According to DFT (LDA), PbBi2S4 (Cmcm) (remark: doubtful: it includes the strain energy of another functional's geometry) has a formation energy from the elements of -0.48 eV atom⁻¹.
At the DFT (r2SCAN) level, GaInAu$_2$Sr (I$\bar{4}$m2) shows a spectral width of the hyperbolic regime of 0.00 eV and a ⟨ε$_2$^inter⟩ (800–2500 nm) of 28.
According to DFT (r2SCAN), Na2YReN4 (I212121) has an electron effective mass m$_n$* (density of states) of 0.94 m0, an effective conduction band density of states (300 K) of 2.3e+19 cm^-3, an energy of the next conduction band above the lowest one of 0.94 eV, a m$_h$ of 3.3 m0, a hole DOS effective mass of 7.1 m0 and an effective density of states in the valence band at 300 K of 4.7e+20 cm^-3.
At the r²SCAN+rVV10 level, CuNiBa$_2$Sb$_2$ (P$\bar{6}$m2) shows a site-resolved magnetic moment (Ni) of 0.11 μB.
At the DFT (r2SCAN) level, Ca$_2$Pd$_4$Ge$_3$Bi (P$\bar{4}$m2) shows a n(Bi 6s) per atom summed over filled states of 1.7, a centre of gravity of the occupied Bi 6s states with respect to the Fermi energy of -11.31 eV, a n(Bi 6p) per atom summed over filled states of 3.4 and a centre of gravity of the occupied Bi 6p states with respect to the Fermi energy of -3.53 eV.
According to DFT (r2SCAN), the Sc$_2$PN (10$\bar{1}$1) surface (P6$_3$/mmc) has a surface energy of 1.40 J/m².
At the DFT (r2SCAN) level, amorphous 62.1HfO$_2$–23SiO$_2$–8Ta$_2$O$_5$–6.9Nb$_2$O$_5$ (mol%) (remark: a learned potential made the glass) shows an ε$_s$ of 16.531.
According to hybrid DFT (HSE06), OsCs$_2$Br$_2$Cl$_4$ (I4/mmm) has a computed E$_g$ of 1.48 eV.
According to DFT (r2SCAN), Zn$_3$AgSr$_2$ (Cm) (remark: metallic, and in good metals electrons carry most of the heat) has a bulk-to-shear modulus ratio of 2.57, a longitudinal speed of sound of 3.35 km/s, a shear-wave speed c$_s$ of 1.70 km/s, an average sound velocity of 1.90 km/s, a θ$_D$ of 197 K and a minimum lattice thermal conductivity κ$_{min}$ of 0.45 W/(m K).
According to DFT (LDA), GaAlHgSe$_2$ (C2/m) has a V/N of 25.7 Å3/atom.
At the SOGGA level, Mg2LuAs2 (P-3m1) (remark: without LO-TO splitting) shows a highest-frequency Γ mode without LO–TO splitting of 289 cm⁻¹.
According to DFT (r2SCAN), CuMnSnS4 (Imma) (at 600 K) (remark: metallic, and in good metals electrons carry most of the heat; the lattice part leaves out scattering by electrons, so may be too high) has a κ$_L$ along a in a single 100 nm grain of 1.6 W/(m K), a b-axis lattice thermal conductivity of a single 100 nm grain of 2.0 W/(m K) and a phonon thermal conductivity in the c direction inside one 100 nm grain of 1.7 W/(m K).
At the r²SCAN with HSE06 band edges level, a zinc antisite on the silicon site in stannite-type CZSiS (remark: further charges may be stable) shows a N$_{unpaired}$ (q = 0) of 2, a N$_{unpaired}$ (q = -1) of 1 and a N$_{unpaired}$ (q = -2) of 0.00.
According to MS1, TaTiMo3 (I4mm) has a formation energy from the elements of -0.14 eV atom⁻¹.
According to r²SCAN+rVV10, SbSe$_2$ (C2/m) has a one-dimensional r.m.s. amplitude of vibration of antimony atoms at 298 K of 0.142 Å and a one-dimensional r.m.s. amplitude of vibration of selenium atoms at 298 K of 0.127 Å.
At the DFT (r2SCAN) level, TcAc$_2$O$_6$ (P2$_1$/c) shows a formation energy from the elements of -2.79 eV atom⁻¹.
According to r²SCAN+rVV10, Ac2AgUS6 (R3) has an in-plane electron effective mass m*$_{ab}$ of 2.7 m0.
At the DFT (r2SCAN) level, the (10-10) surface of Ti2InN (P63/mmc) (ending in half a plane of N over Ti2In) shows a vertical relaxation of surface nitrogen (negative towards the centre of the slab) of -0.23 Å.
According to evGW0@PBEsol, BiAuRbCs (Ama2) (keeping the CsKAuBi lattice) has a computed direct gap E$_g$,dir of 1.665 eV.
According to DFT-PBEsol, cubic SnCo$_2$Nb has a lowest q = 0 optical phonon frequency ν$_{opt}$ (minus sign if imaginary) of 109.2 cm⁻¹.
According to r²SCAN+U, V$_3$NaO$_6$ (P$\bar{1}$) has an effective density of states in the valence band at 300 K of 3.3e+20 cm^-3, an energy offset ΔE to the next same-spin valence band of 0.00 eV and a splitting between the highest spin-up and highest spin-down valence states of 2.22 eV.
According to DFT (r2SCAN), Pd$_2$Mg$_3$Si (C2/m) has a modulus of rigidity of 22.9 GPa, a Young's modulus of elasticity of 62.3 GPa, a lateral contraction ratio ν of 0.36, a ρ$_{calc}$ of 4.94 g/cm³, a B of 70.1 GPa and a universal anisotropy index (5G_V/G$_R$ + K$_V$/K$_R$ − 6) of 3.1.
According to DFT (LDA), AlBP$_2$ (P$\bar{4}$m2) (keeping the AlBAs$_2$ lattice) has a computed E$_g$ of 0.75 eV.
According to r²SCAN+rVV10, the GaTlF$_6$ (2$\bar{1}$$\bar{1}$6) surface (R$\bar{3}$) (remark: about 0.7 eV more on a face of like energy) has a surface semi-local DFT ionization potential (IP) of 10.10 eV and a CBM depth below vacuum (semi-local functional) of 6.49 eV.
According to r²SCAN+rVV10 with HSE06 band edges, cubic BaS(100) covered by cubic LaSb(100), coincidence cell 2 (remark: this method failed a lab check: a barrier's change between two metals on one substrate) has an n-type SBH of 1.13 eV and a p-type SBH of 1.93 eV.
According to DFT (r2SCAN), tricalcium magnesium disilicate (P2$_1$/c) (remark: without LO-TO splitting) has a highest-frequency Γ mode without LO–TO splitting of 1074 cm⁻¹.
According to r²SCAN+rVV10, a-Ge$_{50}$S$_{25}$Se$_{25}$ (remark: a learned potential made the glass) has an isochoric specific heat capacity from harmonic phonons at 100 K of 0.245 kJ/(kg K), an isochoric specific heat capacity from harmonic phonons at 150 K of 0.304 kJ/(kg K), an isochoric specific heat capacity from harmonic phonons at 200 K of 0.335 kJ/(kg K), an isochoric specific heat capacity from harmonic phonons at 250 K of 0.352 kJ/(kg K), an isochoric specific heat capacity from harmonic phonons at 300 K of 0.363 kJ/(kg K) and an isochoric specific heat capacity from harmonic phonons at 400 K of 0.374 kJ/(kg K).
At the DFT (r2SCAN) level, AuAg$_2$Cu (P4mm) shows an unscreened Drude plasma energy of 8.51 eV, a lowest bare plasma energy over all polarisations of 7.93 eV, a localised surface plasmon Q factor (−ε$_1$/ε$_2$) for 633 nm light of 4.7, a percentage of solar radiation absorbed by an opaque slab of 17 %, a visible light transmittance of a 10 nm film of 54 % and a spectral width of the hyperbolic regime of 0.00 eV.
According to r²SCAN+D3(BJ), VTi$_3$S$_3$Se$_5$ (P3m1) has a spin polarization ratio near the Fermi energy of 10.02 % and a largest local spin magnetic moment μ$_{spin}$ of 1.162 μB.
At the HSE06+SOC level, electrons as charge carriers in AlZnBS$_4$ (I$\bar{4}$) shows a Seebeck coefficient α for a doping density of 1e+18/cm³ at 300 K of -406 μV K⁻¹, a Seebeck coefficient α for a doping density of 1e+19/cm³ at 300 K of -216 μV K⁻¹, a Seebeck coefficient α for a doping density of 1e+20/cm³ at 300 K of -88 μV K⁻¹ and a Seebeck coefficient α for a doping density of 1e+21/cm³ at 300 K of -43 μV K⁻¹.
At the DFT (r2SCAN) level, Al$_3$Co$_4$Nb (I4/mmm) (-2% (001) biaxial strain) shows an out-of-plane strain normal to (001) of 3.439 %.
At the r²SCAN+rVV10 level, Hg$_3$Mg$_3$Cs$_4$Te$_8$ (C2) shows a magnetization M of 0.00 μ_B/atom.